DFT results

DFT-LDA run on BaMg₂O₃ [Immm], -0.75% (010) biaxial strain finished: calculated band gap = 3.09 eV